DFT results

Crystal; Space group; Functional; Result
HoH2Br; R-3m; r²SCAN+rVV10; "ab-plane effective electron mass 0.75 m_e; c-axis electron effective mass 0.98 m_e"
YCuTeS; R-3m; r2SCAN; "ab-plane effective electron mass 0.65 m_e; c-axis electron effective mass 0.83 m_e"
sodium zinc nickel fluoride Na2ZnNiF6; P21/c; r²SCAN+U; "effective electron mass in the b direction 2.5 m_e; electron m* (∥ a) 3.2 m_e; electron effective mass perpendicular to the ab plane 12 m_e"
Ba10CuZn4W5O30; C2/m; r2SCAN; effective electron mass in the b direction 2.7 m_e
Ba2EuAlO5; P21; r2SCAN; effective electron mass in the b direction 2.9 m_e
Ca2(CN2)I2; C2/m; r²SCAN+rVV10; "effective electron mass at 2° to the a* axis 0.54 m_e; effective electron mass in the b direction 2.2 m_e; electron effective mass me* at 2° from c 2.8 m_e"
Eu3GaO6; Cmc21; r2SCAN; "c-axis electron effective mass 28 m_e; electron m* (∥ a) 38 m_e"
cesium zirconium phosphide Cs2ZrP2; Ibam; r²SCAN+rVV10; "c-axis electron effective mass 0.29 m_e; electron m* (∥ a) 1.4 m_e; effective electron mass in the b direction 1.5 m_e"
Zn7O2(AsO6)(AsO4); Imma; r2SCAN; "electron m* (∥ a) 0.27 m_e; effective electron mass in the b direction 0.28 m_e; c-axis electron effective mass 0.29 m_e"
vanadium selenide V2Se9; C2/c; r²SCAN+rVV10; "electron effective mass me* at 7° from c 0.66 m_e; effective electron mass in the b direction 4.9 m_e; effective electron mass at 7° to the a* axis 7.1 m_e"
Eu2GeB2O8; Pbcn; r2SCAN; "effective electron mass in the b direction 12 m_e; c-axis electron effective mass 16 m_e; electron m* (∥ a) 26 m_e"
silver rhodium fluoride AgRhF6; P-1; r2SCAN; "electron effective mass me* at 28° from c 1.4 m_e; me* at 28° from a 2.7 m_e; electron effective mass at 11° from the normal to the ac plane 9.5 m_e"
Ba3Sb2O6; P-1; r2SCAN; "me* at 7° from a 1.4 m_e; electron effective mass at 18° from the normal to the ac plane 3.6 m_e; electron effective mass perpendicular to the ab plane 10 m_e"
strontium titanium oxide SrTi2O5; C2; r2SCAN; "effective electron mass in the b direction 0.67 m_e; effective electron mass at 4° to the a* axis 1.2 m_e; electron effective mass me* at 4° from c 2.6 m_e"
manganese hafnium oxide MnHfO3; R-3; r²SCAN+U; "ab-plane effective electron mass 0.48 m_e; c-axis electron effective mass 0.54 m_e"
FrHPO3F; P-1; r2SCAN; "electron effective mass me* at 13° to [011] 0.43 m_e; effective electron mass at 7° to the a* axis 0.44 m_e; electron effective mass at 13° from the b axis 0.47 m_e"